First-principles data

compound, space group, functional, result
orthorhombic Hg(ClO3)(OH), "Pbcm, #57", r2SCAN+rVV10, elastic stiffness constant C11 55.1 GPa; elastic stiffness constant C12 37.8 GPa; elastic stiffness constant C13 28.7 GPa; elastic stiffness constant C22 45.8 GPa; elastic stiffness constant C23 23.3 GPa; elastic stiffness constant C33 61.3 GPa
orthorhombic LiBaMnO3, "Cmcm, #63", r2SCAN+U, dNN(Mn–O) 1.93 Å; dNN(Li–O) 1.94 Å; dNN(Ba–O) 2.74 Å
orthorhombic Sc4CBiSb, "Cmcm, #63", DFT (r2SCAN), principal EFG component Vzz at the Sb site -5.51 ×10²¹ V/m²; η of the EFG at Sb 0.07; unsigned quadrupole coupling constant (QCC) of Sb 72.4 MHz; highest nuclear quadrupole resonance frequency of antimony 21.7 MHz
monoclinic FrLiPbS2, "C2/m, #12", r2SCAN+rVV10, average partial charge on francium by Bader partitioning 0.80 e; average partial charge on lithium by Bader partitioning 0.88 e; average partial charge on lead by Bader partitioning 0.86 e; average partial charge on sulfur by Bader partitioning -1.27 e